Calculated properties

At the a dielectric-dependent hybrid + spin-orbit coupling level, Ba0.5Pb0.5SnO3/Ba0.5Pb0.5ZrO3 on Ba0.5Pb0.5SnO3(001) (remark: this method failed a lab check: barrier for electrons) shows an electron barrier from the first layer into the second of 1.840 eV.

According to HSE06 + spin-orbit coupling, the InₓAl₁₋ₓAs (x = 0.75)/InₓAl₁₋ₓAs (x = 0.1875) interface, coherently strained to (001)-oriented InP has an electron barrier from the first layer into the second of 0.601 eV, a hole barrier from the first layer into the second of 0.274 eV, a calculated first layer's gap of 0.878 eV and a calculated second layer's gap of 1.75 eV.

At the a dielectric-dependent hybrid + spin-orbit coupling level, the β-Ga₂O₃/β-(AlₓGa₁₋ₓ)₂O₃ (x = 0.125) interface, coherently strained to (−201)-oriented β-Ga₂O₃ shows an electron barrier from the first layer into the second of 0.151 eV, a calculated first layer's gap of 5.050 eV and a calculated second layer's gap of 5.247 eV.

At the a dielectric-dependent hybrid + spin-orbit coupling level, the β-Ga₂O₃/β-AlInₓGa₁₋ₓO₃ (x = 0.25) interface, coherently strained to (010)-oriented β-Ga₂O₃ shows an electron barrier from the first layer into the second of 0.623 eV, a calculated first layer's gap of 5.041 eV and a calculated second layer's gap of 5.733 eV.